First-principles data

Within SevenNet-0 (machine-learned potential), tetragonal Fe₂Co₃Pd (space group P4mm, #99) (remark: doubtful: it relaxed to a cell whose proportions differ from the given one's by over 8%) is found to have a lowest zone-centre optic mode frequency (negative when imaginary) of 78.59 cm^-1.
Within DFT (r2SCAN), tetragonal Mn₂CoPt (space group P4/mmm, #123) is found to have a N(EF) with SOC of 0.43 per eV per atom and a cohesive energy including spin-orbit coupling of 4.48 eV per atom.
triclinic CsSbO(OH)₄ (space group P1̄, #2) was studied in DFT (r2SCAN), where its enthalpy of formation equals -1.40 eV per atom.
Pd8Cu2Ga (space group C2/m) was studied in DFT (r2SCAN), where its modulus of the gallium nuclear quadrupole coupling e²Qq/h equals 6.48 MHz and its highest NQR transition frequency for Ga equals 3.39 MHz.
Within r²SCAN+rVV10, cubic NaLiPdH₆ (space group F4̄3m, #216) is found to have a magnetization M of 0.00 μB/atom.
Within DD-r²SCANH with spin-orbit coupling, monoclinic Ga₂AlTe₃ (space group C2/m, #12) is found to have a calculated VBM–CBM gap of 2.21 eV.
Within DFT (r2SCAN), orthorhombic Nb₆Si₅ (space group Ibam, #72) is found to have a C_abs/V of a small sphere in water (400–700 nm) of 12 μm²/μm³ and a C_abs/V of a small sphere in water (700–1350 nm) of 5.0 μm²/μm³.
triclinic C₁₅H₁₅FN₄O₄ (space group P1̄, #2) was studied in r²SCAN+rVV10, where its me* equals 3.20 m_0.
scheelite-type barium tungstate (space group I4₁/a, #88) was studied in hybrid DFT (HSE06), where its calculated smallest direct gap equals 6.39 eV.
Within DFT (r2SCAN), tetragonal ZrNb₂Ge₂ (space group P4/mbm, #127) is found to have an electric field gradient Vzz at Zr of -5.00 ×10²¹ V/m², an EFG asymmetry parameter η at the Zr site of 0.00, a modulus of the zirconium nuclear quadrupole coupling e²Qq/h of 21.3 MHz, a highest NQR transition frequency for Zr of 6.38 MHz, an electric field gradient Vzz at Nb of -2.17 ×10²¹ V/m² and an EFG asymmetry parameter η at the Nb site of 0.25.
CsN₃ (110) (I4/mcm)/SiC₂N₄ (111) (Pn3̄m) was studied in r²SCAN+rVV10, where its closest atomic contact across the interface equals 1.74 angstrom.
Within r²SCAN+rVV10, HfO₂ (010) (Pbca)/ZnGa₂S₄ (100) (I4̄) is found to have an ideal work of separation (W_sep) of 1.06 J/m2, a closest atomic contact across the interface of 1.99 angstrom and an interface dipole potential of -1.57 eV.
BaSbO2At (space group Cmcm) was studied in r²SCAN+rVV10 shifted to the HSE06 gap, where its absorption threshold for vertical transitions at α = 1 μm⁻¹ equals 3.84 eV, its calculated onset energy in excess of the band gap Eg equals 0.42 eV, its absorption threshold for vertical transitions at α = 10 μm⁻¹ equals 4.64 eV, its coefficient of direct absorption for 589 nm light equals 0.00 per μm and its ideal solar cell efficiency for a 0.5 μm thick absorber with direct absorption only equals 0.4 %.
NaHSe (space group P21/m) was studied in LAK (remark: doubtful), where its hole conductivity effective mass (directional harmonic mean) equals 0.783 m_0.
orthorhombic MnFeHfN₃ (space group Cmc2₁, #36) was studied in DFT (r2SCAN), where its enthalpy of formation equals -0.85 eV per atom.
Within r²SCAN+rVV10 and r²SCAN, trigonal Ca₃TeSe₂ (space group P3̄m1, #164) is found to have a Fröhlich polaron constant α of conduction electrons of 1.27, an electron polaron binding energy Ep of 40 meV, an electron polaron effective mass of 0.50 m_0, a hole polaron coupling constant (Froehlich alpha) of 1.53, a h⁺ polaron binding energy of 49 meV and a hole effective mass including the polaron correction of 0.88 m_0.